Formula	Symmetry	Case	Functional	Remark	Surface energy σ [J m-2]
spinel nickel germanate(2 1 0) surface	-	-	r2SCAN+U	-	1.81
Ba5Nb2O10(1 3 0) surface	Cmc2_1, No. 36	-	r2SCAN	-	0.74
Y2CS	P63/mmc	(10-11) surface	r2SCAN	may be polar	1.41
Ca3Cu2Al7	C2/m	(100) surface, 13.5 Å film	SG4	doubtful: it includes the strain energy of another functional's geometry	1.18
V5Ge3(1 1 0) surface	I4/mcm, No. 140	-	r2SCAN	-	2.00
Tl2PbGeS4(3 0 -2) surface	P2_1/c, No. 14	TlPbGeS3 termination above TlS	r2SCAN+rVV10	-	0.43
Ba6IrPt(11-20) surface	R-3, No. 148	11.4 Å thick	vdW-DF-cx	doubtful: it includes the strain energy of another functional's geometry	0.55
Mn2Fe3Pd(0 1 0) surface	C2/m, No. 12	5.3 Å thick	MACE-MPA-0 (machine-learned potential)	-	2.07
Al2MoO6(0 0 1) surface	P4_2/mnm, No. 136	8.6 Å thick	PBEsol	-	1.40
MnRhSb6	C2/m	(001) surface	r2SCAN	-	0.69
MoGeSi	P4/nmm	(100) surface, 8.5 Å film	r2SCAN	-	2.13
CaMgNi4	F-43m	(100) surface, ending in half a plane of Ca over 2 Ni	r2SCAN	-	1.54
NaBiS2 (sodium bismuth sulfide)	Fd-3m, No. 227	(1 0 0) surface plane	r2SCAN	-	0.27
Fe3Pt13(1 0 1) surface	Amm2, No. 38	-	r2SCAN	-	1.71
GaAl3N3As(11-20) surface	P3m1, No. 156	8.2 Å thick	rev-vdW-DF2	doubtful: it includes the strain energy of another functional's geometry	0.76
ordered YTe0.5S0.5(02-21) surface	R3m, No. 160	-	r2SCAN+rVV10	-	1.10
SrZnGe(10-12) surface	P-6m2, No. 187	-	r2SCAN	-	0.90
tetragonal BaNi2As2	I4/mmm	(101) surface, ending in As over Ni	r2SCAN	-	0.73
PrMoO4Br	P-1	(100) surface, ending in O over O and Br	r2SCAN	-	0.34
SrMgIrO6(11-20) surface	P312, No. 149	7.8 Å thick	HSE06	doubtful: it includes the strain energy of another functional's geometry	0.00
BaGaSbO5(1 1 0) surface	C2/c, No. 15	O termination above Ba	r2SCAN	-	0.76
LaIn3S6	P21/m	(10-1) surface	r2SCAN	-	0.17
AmOCl	P4/nmm	(100) surface, 5.9 Å film	PBEsol	-	0.82
PbLu2Se4	Pnma	(001) surface	r2SCAN	-	0.54